Computed values

nickel copper silicide (Ni4Cu3Si) in I4/mmm
functional: r2SCAN, harmonic
edge wavenumber ratio ν_high/ν_low for the first gap in the r2SCAN lattice vibration spectrum (1 in the absence of a gap): 1
phonon zero-point energy computed with the r2SCAN functional: 38.7 meV atom⁻¹
vibrational contribution to the entropy at 298 K using the r²SCAN functional: 222.4 J/(mol K)

ordered Hf0.5Ti0.5O2 in R3
functional: r2SCAN, harmonic
edge wavenumber ratio ν_high/ν_low for the first gap in the r2SCAN lattice vibration spectrum (1 in the absence of a gap): 1.03
phonon zero-point energy computed with the r2SCAN functional: 70.7 meV atom⁻¹
vibrational contribution to the entropy at 298 K using the r²SCAN functional: 54.9 J/(mol K)

Zr5CTe3 in Pnma
functional: r2SCAN, harmonic
edge wavenumber ratio ν_high/ν_low for the first gap in the r2SCAN lattice vibration spectrum (1 in the absence of a gap): 1.07
phonon zero-point energy computed with the r2SCAN functional: 34.4 meV atom⁻¹
vibrational contribution to the entropy at 298 K using the r²SCAN functional: 298.8 J/(mol K)

Y-Ti-Ni compound YTiNi in P4/nmm
functional: r2SCAN, harmonic
edge wavenumber ratio ν_high/ν_low for the first gap in the r2SCAN lattice vibration spectrum (1 in the absence of a gap): 1
phonon zero-point energy computed with the r2SCAN functional: 30.6 meV atom⁻¹
vibrational contribution to the entropy at 298 K using the r²SCAN functional: 100.5 J/(mol K)